DFT results

Electrons in CdZnTeSe (Cc) was studied in r2SCAN + spin-orbit coupling, where its peak relaxation-time-normalized power factor at 300 K equals 1.3 ×10¹⁰ W/(m K² s), its peak relaxation-time-normalized power factor at 600 K equals 3.4 ×10¹⁰ W/(m K² s) and its peak relaxation-time-normalized power factor at 900 K equals 6.2 ×10¹⁰ W/(m K² s). Within HSE06 + spin-orbit coupling, p-type conduction in CuAu-type In₀.₅Ga₀.₅P is found to have a peak relaxation-time-normalized power factor at 300 K of 11 ×10¹⁰ W/(m K² s), a peak relaxation-time-normalized power factor at 600 K of 36 ×10¹⁰ W/(m K² s) and a peak relaxation-time-normalized power factor at 900 K of 69 ×10¹⁰ W/(m K² s). Within r2SCAN + spin-orbit coupling, holes in P2S7 (P-1) is found to have a peak relaxation-time-normalized power factor at 300 K of 7.9 ×10¹⁰ W/(m K² s) and a peak relaxation-time-normalized power factor at 600 K of 13 ×10¹⁰ W/(m K² s). Within r2SCAN + spin-orbit coupling, electrons in Cd3ZnO4 (Cmmm) (remark: The undoped crystal's own electrons and holes change the coefficient by 10 μV/K or more up to 10¹⁸ per cm³ at 300 K, up to 10¹⁹ at 600 K and up to 10¹⁹ at 900 K, and the second set's often at heavier doping and lower temperature too. Those values hang on the gap, and on giving electrons and holes the same relaxation time. r2SCAN usually makes a gap too narrow. HSE06 gives these bands a gap of 0.92 eV) is found to have a maximum power factor divided by relaxation time at 600 K with a Seebeck coefficient magnitude of at least 100 μV/K of 3.5 ×10¹⁰ W/(m K² s).